1. La₆WO₁₂ (No. 148): r²SCAN splitting of the top two valence bands 0.00 eV